Task: estimate the r2SCAN result for CaAg₂F₄ (space group Cmmm, No. 65).
Answer: energy above the convex hull 128 meV per atom, cohesive energy Ec 3.97 eV per atom and density 4.60 g/cm3

Q: What does r²SCAN+rVV10 give for Fr₂UO₂S₂ (space group C2/m, No. 12)?
A: The energy above the convex hull is 0.0 meV per atom, the density is 6.58 g/cm3 and the SOC-corrected formation energy is -2.302 eV per atom.

Q: What does r²SCAN+U give for MnOF (space group R-3m, No. 166)?
A: The energy above the convex hull is 235 meV per atom and the density is 4.91 g/cm3.

Task: estimate the r2SCAN result for Be2SnSiAs4 (space group I-4).
Answer: energy above the convex hull 14 meV per atom, cohesive energy Ec 3.64 eV per atom, density 4.69 g/cm3 and SOC-corrected formation energy -0.259 eV per atom